SOGGA predicts that rhombohedral Ir3Ru3V2 [R-3m] has a volume of 13 Å3/atom. r2SCAN+rVV10 predicts that C16H15FN4O [P-1] has an energy above hull (E_hull) of 205 meV per atom, an atomisation energy per atom of 5.06 eV atom⁻¹ and a calculated density of 1.52 g/cm³. r2SCAN predicts that a (001) slab of monoclinic LaCF [C2/m] (F-terminated, with La beneath) has a F surface-atom displacement along the outward normal, referenced to the slab center of -0.02 angstrom. r2SCAN+rVV10 gives hexagonal Bi2CuSr6 [P-62m] an energy above hull (E_hull) of 86 meV per atom, an atomisation energy per atom of 2.90 eV atom⁻¹, a calculated density of 4.98 g/cm³ and an energy of formation including the spin-orbit interaction of -0.561 eV atom⁻¹. PET-MAD-S 1.6+D3(BJ) (machine-learned potential) gives WZ InAs ([0001] axis strained uniaxially by -1.6%) a lowest optical-branch frequency at the BZ center (negative for an imaginary mode) of 44.02 1/cm. HSE06 gives tetragonal BiZn4CsAs2 [P4/mmm] ([001] axis strained uniaxially by +2%) a lowest optical-branch frequency at the BZ center (negative for an imaginary mode) of -36.32 1/cm. HSE06 gives monoclinic CuFeSb [C2/m] a computed VBM–CBM gap of 0.0 eV. PBEsol gives a (110) slab of CsCl-type FeSi (thickness t = 13.5 Å) a work function Φ of 5.0 eV.